Computed values

Within r2SCAN+rVV10, FeW18S35 (P3m1) is found to have a unit cell volume of 967.1 Å³ and a number of formula units Z of 1. Within GGA-PBEsol, Pt6Sn5 (C2/c) is found to have a unit cell volume (Z = 4) of 855.8 Å³. Within PET-OMAD-S (machine-learned potential), Cu2Se (Pn-3m) is found to have a unit cell volume (6 atoms) of 135.7 Å³. BaFeCoP2O8 (R3) was studied in CHGNet 0.3.0 (machine-learned potential), where its unit cell volume (hexagonal axes) equals 500.4 Å³, its number of formula units Z equals 3 and its volume per atom equals 12.83 Å³. Within optPBE-vdW, HfSnS2Te2 (P3m1) is found to have a unit cell volume (6 atoms) of 172.3 Å³. Within rVV10, C6H4Se4 (P2_1/c) is found to have a unit cell volume (56 atoms) of 860.3 Å³. TlGeTe3 (P2_1/m) was studied in r2SCAN meta-GGA (remark: doubtful: the cell's symmetry or starting geometry may have kept it from a lower structure), where its unit cell volume (10 atoms) equals 318.1 Å³ and its volume per atom equals 31.81 Å³. bytízite (Cu3SbSe3) was studied in SCAN, where its unit cell volume (28 atoms) equals 575.1 Å³.